First-principles data

ramsdellite-type titanium dioxide / r²SCAN / total (electronic + ionic) dielectric constant: 54; vs measured: TiO2 (phase not stated): static permittivity 85 (ceramic, 298 K)
LaLuIr₄B₄N₂ (space group Cmmm, no. 65) / PET-MAD-S 1.6 (machine-learned potential) / incompressibility: 217 GPa
Ti₅Re₄Rh (space group P4/mmm, no. 123) / r²SCAN / ε″ (interband, 0.5 eV): 105 / ε″ (interband, 0.75 eV): 44 / ε″ (interband, 1 eV): 52 / ε″ (interband, 1.25 eV): 27 / ε″ (interband, 1.5 eV): 22 / ε″ (interband, 2 eV): 22
NaCu₃Te₂ (space group R3̄m, no. 166), valence-band holes / HSE06 + SOC / Seebeck coefficient at 900 K and a carrier concentration of 1e+18 cm⁻³: 468 μV/K / Seebeck coefficient at 900 K and a carrier concentration of 1e+19 cm⁻³: 383 μV/K / Seebeck coefficient at 900 K and a carrier concentration of 1e+20 cm⁻³: 206 μV/K / Seebeck coefficient at 900 K and a carrier concentration of 1e+21 cm⁻³: 122 μV/K
Ba4PbCl10 (space group R-3m) / r2SCAN+rVV10 / average phonon frequency of the Ba atoms: 87 cm-1 / average phonon frequency of the Pb atoms: 49 cm-1 / average phonon frequency of the Cl atoms: 144 cm-1
ordered Mg₀.₂₅Zn₀.₇₅S (space group Pm, no. 6) / r²SCAN / density of states effective mass for electrons: 0.22 mₑ / 300 K effective density of conduction-band states NC: 2.6e+18 cm⁻³ / energy separation between the two lowest conduction bands: 0.83 eV / effective mass of holes: 1.3 mₑ / density-of-states mass md* for holes: 1.7 mₑ / VB effective density of states at room temperature: 5.8e+19 cm⁻³
Sr4Bi2O (space group I4mm) / r2SCAN+rVV10 / energy separation to the next conduction band at the CBM: 0.32 eV / minimum energy spacing between the highest and second-highest valence bands near the band edge: 0.00 eV / mh* along the lightest direction: 0.28 mₑ / mh* along the heaviest direction: 1.77 mₑ / absolute VBM offset between spin channels: 0.00 eV / separation ΔE between the top valence band and the next lower band at the hole band edge: 0.00 eV
Ba₄NiI₃ (space group P2/c, no. 13) / r2SCAN+rVV10 / absolute value of the spin moment μS at the Ni site (SOC included): 0.35 μB
Sc₄Ni₂RuGa (space group R3̄m, no. 166) / r²SCAN / mean atomic volume: 17 Å^3/atom
Cs3InS3 (space group C2/m), at 300 K / r2SCAN+rVV10 / a-axis lattice thermal conductivity of a single 100 nm grain: 0.50 W/(m K) / phonon thermal conductivity in the b direction inside one 100 nm grain: 0.34 W/(m K) / κL along c in a single 100 nm grain: 0.52 W/(m K)
Cu₆₉Hf₃₁ glass / r²SCAN (remark: a learned potential made the glass) / density: 11.161 g/cm³ / mean coordination number (MCN): 11.967 / average bond distance: 2.733 angstrom / energy of formation ΔEf: -0.064 eV atom⁻¹
lithium sodium carbonate (NaLiCO₃) (space group P1, no. 1), (010)-oriented surface, top layer Na, then Na and O, from the bulk band edges / r²SCAN / surface ionization energy: 4.9 eV
RbCoSbF₆ (space group P3, no. 143) / r2SCAN+U / spin splitting between the valence band edges: 0.39 eV / opposite-spin conduction band edge above the CBM: 0.87 eV
ScSeS (space group C2/m, no. 12) / HSE06 + SOC / intrinsic Seebeck coefficient along the direction of highest electrical conductivity at 600 K: -108 μV/K / intrinsic Seebeck coefficient along the direction of highest electrical conductivity at 900 K: -15 μV/K / thermoelectric power of the undoped crystal along its second-best conducting axis at 600 K: 118 μV/K / thermoelectric power of the undoped crystal along its second-best conducting axis at 900 K: 18 μV/K / S (undoped, third-best conducting axis, 600 K): -330 μV/K / S (undoped, third-best conducting axis, 900 K): -294 μV/K
calcium nitride chloride (Ca₂NCl) (space group R3̄m, no. 166), valence-band holes / HSE06 + SOC (remark: The holes are so heavy that they may hop rather than move in bands, which the calculation assumes) / (PF/τ)_max (300 K): 36 ×10¹⁰ W/(m K² s) / (PF/τ)_max (600 K): 37 ×10¹⁰ W/(m K² s) / (PF/τ)_max (900 K): 37 ×10¹⁰ W/(m K² s)
CuCrO2 (space group Cmcm), at 4.5 GPa / r²SCAN / magnetic moment: 0.0 μB/atom
Sr₃Pa₂ZrN₆ (space group C2/m, no. 12) / r²SCAN / mean atomic volume: 16 Å^3/atom
Tc₃Ir (space group P6₃/mmc, no. 194) / r²SCAN / real part of the dielectric function at 633 nm: 11 / Im(ε) at 633 nm: 30
MnSn₂I₆ (space group P3̄1m, no. 162) / r2SCAN+U+rVV10 / per-axis rms displacement of Mn atoms from equilibrium at 0 K: 0.059 angstrom / per-axis rms displacement of Sn atoms from equilibrium at 0 K: 0.049 angstrom / per-axis rms displacement of I atoms from equilibrium at 0 K: 0.049 angstrom
C-type indium metaphosphate / r²SCAN / ΔE_hull: 0.0 meV per atom / E_coh per atom: 5.20 eV atom⁻¹ / density: 3.38 g/cm³; vs measured: InP3O9 (monoclinic, Cc): density 3.41 g/cm³ (experimental density)
CsRb3I4 (space group Pm-3m) / r2SCAN+rVV10 shifted to the HSE06 gap / long-wavelength refractive index: 1.70 / electronic dielectric constant: 2.88 / refractive index at 589 nm: 1.73 / Abbe number (νd): 27 / threshold energy for direct absorption of 1 per micrometer: 4.89 eV / calculated blueshift of the absorption onset from the bandgap: 0.02 eV
TaPd₅Al₂ (space group I4/mmm, no. 139) / r²SCAN / 11 component of the elastic stiffness tensor in Voigt notation: 263 GPa / 12 component of the elastic stiffness tensor in Voigt notation: 157 GPa / 13 component of the elastic stiffness tensor in Voigt notation: 172 GPa / 33 component of the elastic stiffness tensor in Voigt notation: 249 GPa / 44 component of the elastic stiffness tensor in Voigt notation: 110 GPa / 66 component of the elastic stiffness tensor in Voigt notation: 94.7 GPa
VMoCoPt (space group Pmmm, no. 47) / r²SCAN / absolute value of the spin moment μS at the Co site (SOC included): 1.25 μB
Cu₃AlGeS₅ (space group P2₁, no. 4) / r²SCAN / mean atomic volume: 18 Å^3/atom